Calculated properties

crystal & symmetry & functional & result \\
\hline
SrCa2Ni & Cmcm & r2SCAN+rVV10 & maximum ρλ over the transport axes 44.6 ×10⁻¹⁶ Ω m² \\
Ir1 Nb2 Rh1 & P4/mmm, no. 123 & DFT-r2SCAN & maximum ρλ over the transport axes 6.23 ×10⁻¹⁶ Ω m² \\
P1 Se5 Y6 & C2/m, no. 12 & DFT-r2SCAN & maximum ρλ over the transport axes 31.7 ×10⁻¹⁶ Ω m² \\
Cu1 Ge1 La1 & P6$_{3}$/mmc, no. 194 & DFT-r2SCAN & maximum ρλ over the transport axes 151 ×10⁻¹⁶ Ω m² \\
Au5 In4 Ni1 & C2/m, no. 12 & DFT-r2SCAN & maximum ρλ over the transport axes 17.0 ×10⁻¹⁶ Ω m² \\
YNi2Ge & P63/mmc & DFT-r2SCAN & maximum ρλ over the transport axes 15.8 ×10⁻¹⁶ Ω m² \\
Mg2Au4ZnAl & R-3m & DFT-r2SCAN & maximum ρλ over the transport axes 10.4 ×10⁻¹⁶ Ω m² \\
Pd3 Y2 & Cmce, no. 64 & DFT-r2SCAN & maximum ρλ over the transport axes 25.4 ×10⁻¹⁶ Ω m² \\
Fe1 Pt2 Zr1 & P4/mmm, no. 123 & DFT-r2SCAN & maximum ρλ over the transport axes 18.0 ×10⁻¹⁶ Ω m²; spin polarisation of the current -34 % \\
NiAu14In & Amm2 & DFT-r2SCAN & maximum ρλ over the transport axes 17.0 ×10⁻¹⁶ Ω m² \\
Ni1 Zn2 & Cmcm, no. 63 & DFT-r2SCAN & maximum ρλ over the transport axes 13.3 ×10⁻¹⁶ Ω m² \\
Au1 C2 Si1 V4 & P$\bar{6}$m2, no. 187 & DFT-r2SCAN & maximum ρλ over the transport axes 17.0 ×10⁻¹⁶ Ω m² \\
Ga2 Ir7 Y3 & R$\bar{3}$m, no. 166 & DFT-r2SCAN & maximum ρλ over the transport axes 29.0 ×10⁻¹⁶ Ω m² \\
Co1 Rh1 V2 & P4/mmm, no. 123 & DFT-r2SCAN & maximum ρλ over the transport axes 12.4 ×10⁻¹⁶ Ω m² \\
Ba1 Ni1 S3 Ti1 & Cmcm, no. 63 & DFT-r2SCAN & maximum ρλ over the transport axes 691 ×10⁻¹⁶ Ω m²; spin polarisation of the current 24 % \\
Li2 Ni1 P2 & P4/mbm, no. 127 & DFT-r2SCAN & maximum ρλ over the transport axes 26.1 ×10⁻¹⁶ Ω m² \\
Au4 La2 Sn1 Zn1 & P$\bar{3}$m1, no. 164 & DFT-r2SCAN & maximum ρλ over the transport axes 18.3 ×10⁻¹⁶ Ω m² \\
B6 V1 Y2 & P6/mmm, no. 191 & DFT-r2SCAN & maximum ρλ over the transport axes 30.2 ×10⁻¹⁶ Ω m² \\
Bi1 Sc1 Se2 & R$\bar{3}$m, no. 166 & r2SCAN+rVV10 & maximum ρλ over the transport axes 944 ×10⁻¹⁶ Ω m² \\
Pt1 Sn1 Tm1 & P$\bar{6}$2m, no. 189 & DFT-r2SCAN & maximum ρλ over the transport axes 48.3 ×10⁻¹⁶ Ω m² \\
Am1 O15 Sr4 Ti5 & C2/m, no. 12 & r2SCAN+U & maximum ρλ over the transport axes 133 ×10⁻¹⁶ Ω m²; spin polarisation of the current 70 % \\
YMgNi17 & R3m & DFT-r2SCAN & maximum ρλ over the transport axes 14.9 ×10⁻¹⁶ Ω m²; spin polarisation of the current 50 % \\
As1 N2 P1 Ti4 & P$\bar{6}$m2, no. 187 & DFT-r2SCAN & maximum ρλ over the transport axes 28.7 ×10⁻¹⁶ Ω m² \\
HfZrPd2Cu2Al2 & P-4m2 & DFT-r2SCAN & maximum ρλ over the transport axes 16.8 ×10⁻¹⁶ Ω m² \\
Au1 Hf2 Ir2 & P4/mbm, no. 127 & DFT-r2SCAN & maximum ρλ over the transport axes 18.5 ×10⁻¹⁶ Ω m² \\
Hf2 Ni3 Si4 & Cmce, no. 64 & DFT-r2SCAN & maximum ρλ over the transport axes 38.3 ×10⁻¹⁶ Ω m² \\
Ag2RhF6 & P21/c & DFT-r2SCAN & maximum ρλ over the transport axes 117 ×10⁻¹⁶ Ω m²; spin polarisation of the current -100 % \\
Ag1 Rh4 Sc5 & P4/mmm, no. 123 & DFT-r2SCAN & maximum ρλ over the transport axes 16.8 ×10⁻¹⁶ Ω m² \\
Au2 Pd1 Zn2 & R$\bar{3}$m, no. 166 & DFT-r2SCAN & maximum ρλ over the transport axes 20.9 ×10⁻¹⁶ Ω m² \\
Al2 Hf1 Sc5 & Pbam, no. 55 & DFT-r2SCAN & maximum ρλ over the transport axes 26.4 ×10⁻¹⁶ Ω m²; spin polarisation of the current -22 % \\
Ge2 Sr1 Zn1 & Cmcm, no. 63 & DFT-r2SCAN & maximum ρλ over the transport axes 54.4 ×10⁻¹⁶ Ω m² \\
Pt1 Sr2 Zn7 & P$\bar{4}$m2, no. 115 & DFT-r2SCAN & maximum ρλ over the transport axes 22.3 ×10⁻¹⁶ Ω m² \\